Calculated properties

MgVCrCuZnSn in Cmcm was studied in DFT (r2SCAN) (remark: the magnetic order is undecided), where its maximum local magnetic moment equals 2.62 μB, its spontaneous magnetization equals 0.00 T and its Fermi-level spin polarization magnitude equals 0.00 %.

Within DFT (r2SCAN), the Mn-Fe compound MnFe in Pm-3m is found to have a maximum local magnetic moment of 3.26 μB, a spontaneous magnetization of 0.00 T, a Fermi-level spin polarization magnitude of 0.00 % and an energy advantage of parallel spin alignment over the best alternative arrangement of -123 meV per magnetic atom.

Within HSEsol, Ba3MgMn6Cu2As6Te2 in Imm2 is found to have a maximum local magnetic moment of 4.18 μB and a spontaneous magnetization of 0.00 T.

Cr3Co2SiN in Fd-3m was studied in DFT (PBEsol) (remark: the magnetic order is undecided), where its maximum local magnetic moment equals 0.73 μB, its spontaneous magnetization equals 0.00 T, its Fermi-level spin polarization magnitude equals 0.00 % and its energy advantage of parallel spin alignment over the best alternative arrangement equals -1 meV per magnetic atom.

Within r2SCAN+rVV10, bismuth copper vanadium oxide (BiCuVO6) in P1 is found to have a maximum local magnetic moment of 0.58 μB, a spontaneous magnetization of 0.02 T and a Fermi-level spin polarization magnitude of 39 %.

Within DFT (r2SCAN), zirconium cobalt arsenide (Zr12Co4As13) in P-3m1 (remark: the magnetic order is undecided) is found to have a maximum local magnetic moment of 0.62 μB, a spontaneous magnetization of 0.03 T, a Fermi-level spin polarization magnitude of 32 % and an energy advantage of parallel spin alignment over the best alternative arrangement of -1 meV per magnetic atom.

Within DFT (r2SCAN), nickel cobalt oxide (NiCoO2) in C2/m is found to have a maximum local magnetic moment of 0.79 μB and a spontaneous magnetization of 0.00 T.

HfFeAl5 in P4/mmm was studied in DFT (r2SCAN), where its maximum local magnetic moment equals 1.27 μB, its spontaneous magnetization equals 0.00 T, its Fermi-level spin polarization magnitude equals 0.00 % and its energy advantage of parallel spin alignment over the best alternative arrangement equals -35 meV per magnetic atom.

rubidium palladium oxide (Rb3PdO2) in Pnnm was studied in DFT (r2SCAN), where its maximum local magnetic moment equals 0.46 μB, its spontaneous magnetization equals 0.00 T and its energy advantage of parallel spin alignment over the best alternative arrangement equals -1 meV per magnetic atom.

Within r2SCAN+U, sodium lithium manganese fluoride (Na2LiMnF5) in Ima2 is found to have a maximum local magnetic moment of 4.21 μB, a spontaneous magnetization of 0.00 T and an energy advantage of parallel spin alignment over the best alternative arrangement of -17 meV per magnetic atom.

Experimentally, Ru2FeSi (Fm-3m) has an ordered moment of 3.7 μB (Heusler, L21/B2, for Fe, 4.2 K). Heusler Ru2FeSi was studied in DFT (r2SCAN), where its maximum local magnetic moment equals 3.21 μB, its spontaneous magnetization equals 0.94 T, its Fermi-level spin polarization magnitude equals 80 % and its energy advantage of parallel spin alignment over the best alternative arrangement equals 105 meV per magnetic atom.

aluminum molybdenum oxide (Al2MoO5) in P-1 was studied in DFT (r2SCAN), where its maximum local magnetic moment equals 0.96 μB, its spontaneous magnetization equals 0.00 T and its energy advantage of parallel spin alignment over the best alternative arrangement equals -123 meV per magnetic atom.